HfCuSiP (P4/nmm) by r2SCAN+rVV10 → volume of the unit cell 118.1 Å³, number of atoms in the cell 8, volume per atom 14.77 Å³
Na3Ca3AlAs4 (#186) by r2SCAN+rVV10 → cell volume 543.0 Å³, number of formula units Z 2
CsAuC2N2 (#148) by r2SCAN → conventional cell volume (hexagonal axes, Z = 9) 1542 Å³
AgMnF4 (#109) by PBE → unit cell volume 368.2 Å³, number of formula units Z 4
In2GaSbAs2 (#44) by PBEsol → volume of the unit cell (12 atoms) 339.3 Å³
Ge4Se3S (#7) by LDA → conventional cell volume 331.0 Å³, number of formula units Z 2
MoMnCu6 (#187) by MACE-MPA-0 (machine-learned potential) (remark: not the ground state) → conventional cell volume (8 atoms) 103.3 Å³
Al2Ga2P2BiSb (#25) by r2SCAN → unit cell volume 200.6 Å³, number of atoms in the cell 8
Ta4Cu (#87) by PBEsol → unit-cell volume (Z = 2) 166.7 Å³, volume per atom 16.67 Å³
Ti3NbC (#12) by r2SCAN → volume of the unit cell 298.4 Å³, number of atoms in the cell 20
Tl2S (#157) by r2SCAN+rVV10 → volume of the conventional unit cell (9 atoms) 260.5 Å³
LiZnF3 (Pm-3m) by LDA → cell volume 42.80 Å³, number of atoms in the cell 5
ordered Cs0.5Rb0.5Au (#123) by OFR2 → cell volume 139.6 Å³, number of atoms in the cell 4
Ga5Cr3O12 (P21/m) by r2SCAN+U → unit cell volume (Z = 2) 421.6 Å³
AcAlO3 (#221) by r2SCAN → unit cell volume 57.65 Å³, number of atoms in the cell 5
Sc2AlN3 (C2/m) by PET-MAD-S 1.6 (machine-learned potential) → unit cell volume 248.6 Å³, number of formula units Z 4, volume per atom 10.36 Å³
Nb6Cu3Ag (#38) by PET-OMat-S (machine-learned potential) → cell volume 331.2 Å³, number of formula units Z 2, volume per atom 16.56 Å³
AlB2Sb3 (#156) by rMS-RPBEl → volume of the conventional unit cell (Z = 1) 132.2 Å³
UPt2 (Cmcm) by SevenNet-0 (machine-learned potential) → unit cell volume 232.5 Å³, number of formula units Z 4
CaAlBr6 (#225) by r2SCAN-L → unit cell volume 1201 Å³, number of formula units Z 4, volume per atom 37.54 Å³
wurtzite SiGe (#186) by LDA → volume of the unit cell 82.28 Å³, number of formula units Z 2
InGa4AlP6 (#146) by r2SCAN+D3(BJ) → cell volume (hexagonal axes) 751.4 Å³, number of formula units Z 3, volume per atom 20.87 Å³
BaZnO2 (#152) by HSEsol → cell volume 195.5 Å³, number of atoms in the cell 12
NiAu6Zn (Fm-3m) by r2SCAN → volume of the unit cell (32 atoms) 519.7 Å³